Task: estimate the DFT-HSE06 result for a carbon dopant on an oxygen site in OII-HfO$_2$ (direct coordinates 0.48 0.25 0.84, Wyckoff symbol 4c) (remark: further charges may be stable).
Answer: ε(4+/2+) − E$_v$ 2.04 eV, E$_c$ − ε(4+/2+) 2.94 eV, ε(2+/0) − E$_v$ 2.99 eV, E$_c$ − ε(2+/0) 1.99 eV, acceptor ionization energy (0/1-) 3.03 eV and E$_c$ − ε(0/1-) 1.95 eV

Q: What does DFT-r2SCAN give for PdAg2 in I4/mmm?
A: The average volume of palladium atoms by Bader partitioning is 16.6 Å^3 and the average volume of silver atoms by Bader partitioning is 16.3 Å^3.

Task: estimate the r2SCAN+rVV10 result for K4La3CeS8 in R-3m.
Answer: E(VB) − E(VB−1) in the spin channel of the valence-band maximum 2.03 eV and magnitude of the VBM offset between spin channels 2.01 eV

Task: estimate the DFT-r2SCAN result for Y$_3$AuGe$_3$ in C2/m.
Answer: DOS at E$_F$ 0.30 per eV per atom